Calculated properties

* Cs2RbMnO4 (Imm2, #44), (100) surface plane, 9.4 Å film: r2SCAN+rVV10 net moment 0.25 μB per atom
* lithium pertechnetate (LiTcO4) (Cmcm, #63): r²SCAN net moment 0.00 μB per atom
* CsDyMo2O8 (P2/c, #13): r²SCAN (remark: 4f moments left out) net moment 0.00 μB per atom
* Ba10Cu5O17 (P-1, #2): r²SCAN net moment 0.00 μB per atom
* AgHgZnInS4 (I-4, #82): r²SCAN net moment 0.00 μB per atom
* Ti4PdIn5 (P4/mmm, #123): r²SCAN net moment 0.00 μB per atom
* Sr2NiH6 (Cmce, #64): r²SCAN net moment 0.00 μB per atom
* LaCoAsO6 (C2, #5): r2SCAN+U net moment 0.11 μB per atom